Computed values

r2SCAN meta-GGA run on FeZrB metallic glass (atomic ratio Fe:Zr:B = 72:12:16) (remark: a learned potential made the glass) finished: density d = 7.27 g/cm3
r2SCAN meta-GGA run on RhRa2H6(110) slab [Fm-3m] finished: work function φ = 2.35 eV
PBEsol+DMFT run on RhPt3 [Pm-3m] finished: largest long-lived d-shell local moment in the paramagnetic state = 0.251 μ_B, largest instantaneous d-electron local moment = 1.297 μ_B, effective mass enhancement = 1.100
r2SCAN meta-GGA run on Li2HPO4 [Pmn21] finished: H quadrupolar coupling magnitude = 0.259 MHz, highest-frequency H NQR line = 0.201 MHz, EFG Vzz (P) = 6.67 ×10²¹ V/m², P-site field-gradient asymmetry parameter = 0.15
r2SCAN with HSE06 band edges run on La3GaO6 [Cmc21], Mg on La's site, site 8b at 0.19 0.39 0.04 (remark: further charges may be stable) finished: (+1/−1) thermodynamic transition level above the valence band edge = 1.42 eV, (+1/−1) thermodynamic transition level below the conduction band edge = 4.06 eV
DD-RSH-CAM run on HfBi2BaO6 [R3], constrained to the SrBi2HfO6 lattice finished: theoretical band gap Eg = 4.53 eV
DFT (PBEsol) run on SrB2SiO6 [R-3] finished: lowest Γ-point phonon frequency excluding acoustic modes (imaginary reported as negative) = 135.3 cm-1, mean high-frequency relative permittivity = 3.127, n_avg (long-wavelength limit, mean over directions) = 1.768, birefringence (ne − no) = -0.095
r2SCAN+rVV10 run on AuSbO4 [Cmmm] finished: ρ_calc = 7.70 g/cm3